Crystal; Space group; System; Method; Remark; Result
In2Al3GaAs4P2; Cm; -; PET-OMat-S+D3(BJ) (machine-learned potential); -; wavenumber of the lowest-lying optical phonon at the Brillouin zone centre (negative if imaginary) 25.24 1/cm
Mg2PN3; Cmc21; +1% biaxial strain in the (100) plane; DFT (PBEsol); -; "wavenumber of the lowest-lying optical phonon at the Brillouin zone centre (negative if imaginary) 225.9 1/cm; average lattice thermal conductivity at room temperature 24.80 W/(m·K); average lattice thermal conductivity of the isotopically pure crystal at room temperature 25.40 W/(m·K)"
ZnBe3S2Se2; R3m; -1.5% biaxial strain in the (0001) plane; DFT (r2SCAN); -; "wavenumber of the lowest-lying optical phonon at the Brillouin zone centre (negative if imaginary) 61.45 1/cm; average electronic part of the relative permittivity 5.490; directionally averaged long-wavelength refractive index 2.343; linear birefringence (e-ray index minus o-ray index) 0.034"
Cu2CaSiS4; I-42m; -; DFT (LDA); -; wavenumber of the lowest-lying optical phonon at the Brillouin zone centre (negative if imaginary) 52.53 1/cm
LaFClI; R3m; +1.5% biaxial strain in the (0001) plane, other dimensions held; PET-MAD-S 1.6+D3(BJ) (machine-learned potential); -; wavenumber of the lowest-lying optical phonon at the Brillouin zone centre (negative if imaginary) 74.89 1/cm
V2GaCrO8; C2/m; -; DFT (r2SCAN); -; wavenumber of the lowest-lying optical phonon at the Brillouin zone centre (negative if imaginary) 169.3 1/cm
SnIn2CaO6; R3; +1.5% biaxial strain in the (10-10) plane, other dimensions held; DFT (PBEsol); -; "wavenumber of the lowest-lying optical phonon at the Brillouin zone centre (negative if imaginary) 125.2 1/cm; average electronic part of the relative permittivity 4.654; directionally averaged long-wavelength refractive index 2.157"
Al3InPAs3; Pmm2; -1% uniaxial strain along [010]; DFT (PBEsol); -; wavenumber of the lowest-lying optical phonon at the Brillouin zone centre (negative if imaginary) 55.32 1/cm
V2ZrHfSi2; I4mm; on the lattice of HfZrNb2Si2; hybrid DFT (HSE06); -; wavenumber of the lowest-lying optical phonon at the Brillouin zone centre (negative if imaginary) 113.5 1/cm
Al3InAsSb3; R3m; -; DFT (r2SCAN); -; "wavenumber of the lowest-lying optical phonon at the Brillouin zone centre (negative if imaginary) 35.29 1/cm; average lattice thermal conductivity at room temperature 14.72 W/(m·K); lattice thermal conductivity perpendicular to the c axis at room temperature 17.85 W/(m·K); average lattice thermal conductivity of the isotopically pure crystal at room temperature 14.89 W/(m·K)"
KInC2O6; R-3; +1.6% biaxial strain in the (0001) plane; r2SCAN+D3(BJ)-ATM; -; "wavenumber of the lowest-lying optical phonon at the Brillouin zone centre (negative if imaginary) 111.2 1/cm; average electronic part of the relative permittivity 2.635; directionally averaged long-wavelength refractive index 1.623; linear birefringence (e-ray index minus o-ray index) -0.231"
A15 Ta3Au; Pm-3n; +1% biaxial strain in the (001) plane, other dimensions held; DFT (PBEsol); -; wavenumber of the lowest-lying optical phonon at the Brillouin zone centre (negative if imaginary) 68.97 1/cm
In2GaSb2As; P3m1; -; PET-OMAD-S (machine-learned potential); "metallic, and in good metals electrons carry most of the heat; the lattice part leaves out scattering by electrons, so may be too high"; "wavenumber of the lowest-lying optical phonon at the Brillouin zone centre (negative if imaginary) 29.74 1/cm; average lattice thermal conductivity at room temperature 7.568 W/(m·K); lattice thermal conductivity perpendicular to the c axis at room temperature 8.300 W/(m·K); c-axis phonon thermal conductivity κ_ph at room temperature 6.104 W/(m·K); average lattice thermal conductivity of the isotopically pure crystal at room temperature 7.601 W/(m·K)"
Sr2K2NiO2S2; I4/mmm; on the lattice of Sr2K2NiO2Se2; MACE-MPA-0 (machine-learned potential); -; wavenumber of the lowest-lying optical phonon at the Brillouin zone centre (negative if imaginary) -130.2 1/cm
Al2InNP2; P3m1; at 8 GPa; DFT (r2SCAN); -; "wavenumber of the lowest-lying optical phonon at the Brillouin zone centre (negative if imaginary) 68.11 1/cm; average lattice thermal conductivity at room temperature 36.65 W/(m·K); lattice thermal conductivity perpendicular to the c axis at room temperature 42.80 W/(m·K); c-axis phonon thermal conductivity κ_ph at room temperature 24.34 W/(m·K); average lattice thermal conductivity of the isotopically pure crystal at room temperature 36.73 W/(m·K)"
MgHg4SeTe4; R3m; -; DFT (PBEsol); -; wavenumber of the lowest-lying optical phonon at the Brillouin zone centre (negative if imaginary) 15.55 1/cm